Simulation summary

* TlMnOSe [P4/nmm]: DFT-PBEsol (remark: another spin order may be lower) total spin moment 3.65 μB/formula unit